Simulation summary

Ag2 Mg1 S1 Se3 Si1 (Cm) / r2SCAN / unit cell volume 387.0 Å³ / number of atoms in the cell 16